Calculated properties

SiSn (P63mc), at 2 GPa / GFN1-xTB (tight binding) / enthalpy relative to the I-4m2 structure: 400.6 meV/atom